r²SCAN predicts that Sc5Mg2Rh2Ga (No. 127) has a Vzz(Ga) of 4.09 ×10²¹ V/m², an electric field gradient asymmetry η at the gallium nucleus of 0.00, a magnitude of CQ(Ga) of 16.9 MHz and a highest Ga NQR frequency of 8.46 MHz.
r²SCAN predicts that YZn3 (No. 63) has a Vzz(Y) of 2.43 ×10²¹ V/m² and an electric field gradient asymmetry η at the yttrium nucleus of 0.32.